Q: What does PET-OMat-S (machine-learned potential) give for Ga8P7Sb [I-42m, no. 121]?
A: The unit cell volume is 699.6 Å³ and the number of formula units Z is 2.